First-principles data

CaIr2SiSn in I4mm by PET-OMAD-S (machine-learned potential) -> cell volume V (Z = 2) 187.3 Å³
rhombohedral HfZrN$_{2}$ in R-3m, #166 by PET-OMAD-S (machine-learned potential) -> cell volume V (hexagonal axes) 139.0 Å³, number of formula units Z 3
Ge4SSeTe2 in C2/m, monoclinic by PET-OMAD-S (machine-learned potential) -> cell volume V 366.7 Å³, number of formula units Z 2
trigonal La$_{2}$TeS$_{2}$ in P-3m1, #164 by r2SCAN+rVV10 -> cell volume V (Z = 1) 150.6 Å³, volume per atom 30.11 Å³